Formula; Space group; System; Theory; Remark; Result
K7US6; R3; -; r²SCAN+rVV10; -; ΔHf -1.4 eV/atom
Ge4S2SeTe; Cm; -; PET-OMAD-S (machine-learned potential); -; bulk elastic modulus 42 GPa
zinc-blende SiGe; F-43m; interstitial H, an ordered alloy; r²SCAN; -; (1-/1+) thermodynamic transition level above the valence band edge 0.29 eV
manganese difluoride (MnF2); Pa-3; -; r²SCAN+U shifted to the HSE06 gap; -; "direct absorption edge (α = 10 μm⁻¹) 6.72 eV; absorption coefficient at 589 nm from direct transitions 0.00 per μm; maximum theoretical PV efficiency for a 0.5-micrometer-thick absorber (direct absorption only) 0.0 %"
Li2B10H10; P6422; holes; HSE06 + SOC; The holes are so heavy that they may hop rather than move in bands, which the calculation assumes; "Seebeck coefficient (1e+18 cm⁻³ doping, 300 K) 783 uV/K; Seebeck coefficient (1e+19 cm⁻³ doping, 300 K) 585 uV/K; Seebeck coefficient (1e+20 cm⁻³ doping, 300 K) 387 uV/K; Seebeck coefficient (1e+21 cm⁻³ doping, 300 K) 198 uV/K"
hexagonal gallium(III) nitride; -; In_Ga–V_Ga pair; HSE; "In_Ga–v_Ga can rearrange into a lower defect; another spin is within 0.1 eV"; total magnetic moment in charge state 0 3 μ_B
Rh4PdPt2; R-3m; -; r²SCAN; -; "Pd-site Vzz 4.11 ×10²¹ V/m²; η of the EFG at Pd 0.00; magnitude of the Pd quadrupole coupling constant 65.6 MHz; highest ν_NQR(Pd) 19.7 MHz"
Ru2O5; C2/m; -; r²SCAN; -; "per-atom electron population of the occupied Ru(4d) states 5.6; barycentre of the filled part of the Ru 4d band referenced to the valence band edge Ev -4.45 eV; per-atom electron population of the occupied O(2p) states 4.7; barycentre of the filled part of the O 2p band referenced to the valence band edge Ev -4.16 eV"
anhydrous sodium sulfate-III; -; conduction-band electrons; r²SCAN + SOC; -; "highest power factor normalised by the relaxation time at 300 K 3.0 ×10¹⁰ W/(m K² s); highest power factor normalised by the relaxation time at 600 K 8.5 ×10¹⁰ W/(m K² s); highest power factor normalised by the relaxation time at 900 K 15 ×10¹⁰ W/(m K² s)"
Nb4Pt5Ge5; I-4; -; r²SCAN; -; "Nb-site Vzz 1.29 ×10²¹ V/m²; η of the EFG at Nb 0.38; magnitude of the Nb quadrupole coupling constant 9.95 MHz; highest ν_NQR(Nb) 1.64 MHz"
NaAgMoCl6; P-31c; -; HSE; -; largest absolute integrated magnetization in any Mo atomic sphere 1.41 μ_B
Ba5Sb4O15; P-3m1; -; r²SCAN; -; lowest zone-center optical phonon frequency (negative if imaginary) 58.84 cm^-1
ScPt2Zn3; P6/mmm; -; r²SCAN; -; "color coordinate L* 73; redness (a*) 10; b* value 1; chroma (C*ab) 10"
FeCl2F6; R-3; at p = 4.5 GPa; rev-vdW-DF2; -; average volume per atom 13 Å^3/atom
AgZn2InSn2Te8; P-4; temperature: 300; Boltzmann equation in PET-MAD, on a structure that the potential relaxed and DFT didn't; -; "average κL at 300 K (MLIP, BTE) 1.98 W/(m·K); phonon thermal conductivity in the direction of highest conductivity at 300 K from Boltzmann transport calculations with an ML potential 2.23 W/(m·K); LTC in the most thermally resistive direction at 300 K from the phonon Boltzmann equation with MLIP force constants 1.86 W/(m·K); ratio of maximum to minimum directional lattice thermal conductivity at 300 K from the Boltzmann transport equation with a machine learning interatomic potential 1.20; average lattice thermal conductivity without isotope scattering at 300 K from the Boltzmann transport equation with a machine-learned interatomic potential 2.00 W/(m·K); phonon ⟨Γ/ω⟩ at 300 K (MLIP, BTE) 1.41 %"
Sr3FeTa2O9; C2/m; -; r²SCAN+U; -; "energy above hull (E_hull) 5 meV per atom; crystal density 6.98 g/cc; energy of formation including the spin-orbit interaction -3.161 eV/atom"